NbCu (P4/mmm) by TPSS → volume of the conventional unit cell (2 atoms) 29.40 Å³, volume per atom 14.70 Å³
Th$_{2}$O$_{2}$S (P$\bar{3}$m1) by DFT (r2SCAN) → volume of the conventional unit cell 92.70 Å³, number of atoms in the cell 5
Ba$_{2}$CeCd$_{2}$As$_{4}$ (R$\bar{3}$m) by DFT (r2SCAN) → volume of the conventional unit cell (hexagonal axes) 788.7 Å³, number of atoms in the cell 27, volume per atom 29.21 Å³
HfTiSnS6 (R3, #146) by r²SCAN+D3(BJ) → volume of the conventional unit cell (hexagonal axes, 27 atoms) 583.0 Å³, volume per atom 21.59 Å³
RhAl$_{3}$ (Cmcm) by DFT (r2SCAN) → volume of the conventional unit cell (16 atoms) 231.0 Å³, volume per atom 14.44 Å³
CoCu14In (Amm2) by DFT (r2SCAN) → volume of the conventional unit cell (Z = 2) 385.0 Å³
Cd$_{5}$S$_{2}$Se$_{2}$Te (Imm2) by PET-OMAD-S (machine-learned potential) → volume of the conventional unit cell 555.2 Å³, number of formula units Z 2
HfTiN2 (R3m) by DFT (r2SCAN) → volume of the conventional unit cell (hexagonal axes, 12 atoms) 159.7 Å³